Computed values

When PdSiTe4 (Cmc21) is calculated with r²SCAN+rVV10, the centroid of the occupied Te 5p PDOS (EF = 0) is -3.69 eV. When InCu2SeS2 (Cc, monoclinic) is calculated with DFT-r2SCAN, the centroid of the occupied Se 4p PDOS (EF = 0) is -3.20 eV, the occupation n_3p per S atom is 4.8 and the centroid of the occupied S 3p PDOS (EF = 0) is -3.74 eV. We ran DFT-r2SCAN on InCu2TeS2 (Cc, monoclinic) and found that its centroid of the occupied Te 5s PDOS (EF = 0) is -11.35 eV, its occupation n_5p per Te atom is 4.5, its centroid of the occupied Te 5p PDOS (EF = 0) is -2.79 eV, its occupation n_3p per S atom is 4.8 and its centroid of the occupied S 3p PDOS (EF = 0) is -3.82 eV. When RbGa2Bi2 (I4/mmm) is calculated with r²SCAN+rVV10, the centroid of the occupied Bi 6s PDOS (EF = 0) is -10.95 eV, the occupation n_6p per Bi atom is 3.5 and the centroid of the occupied Bi 6p PDOS (EF = 0) is -2.78 eV.